Formula	Space group	Functional	Net magnetic moment [μB/formula unit]
CsFeOSe	Ima2	HSE06 hybrid DFT	0.00